Nb14S5 in Pnma, No. 62; r²SCAN; ΔEf -0.65 eV/atom
Nb2MnCo9 in P4/mmm; r²SCAN; ΔEf 0.03 eV/atom
Ta2VCo9 in P4/mmm, No. 123; r²SCAN; ΔEf -0.07 eV/atom
Ca3AlN in Pm-3m, No. 221; PBEsol; ΔEf -0.55 eV/atom
TiVW2N2 in Imm2, No. 44; r²SCAN; ΔEf -0.71 eV/atom
Cr2Si4O11 in C2/m; r2SCAN+U+rVV10; ΔEf -2.72 eV/atom
La10OSe14 in I41/acd, No. 142; LDA; ΔEf -2.19 eV/atom
Ba6ZrSe2S6 in Fm-3m; PET-OMAD-S+D3(BJ) (machine-learned potential); ΔEf -2.04 eV/atom
FeTa3S6 in P6322, No. 182; r²SCAN; ΔEf -1.16 eV/atom
Hg3Zn2Te5 in R3m; PBEsol; ΔEf -0.22 eV/atom
Mn2GeS4 in Pnma, No. 62; r²SCAN; ΔEf -0.81 eV/atom
Ca3SnPb2Se6 in C2/m, No. 12; MS-PBEl; ΔEf -1.26 eV/atom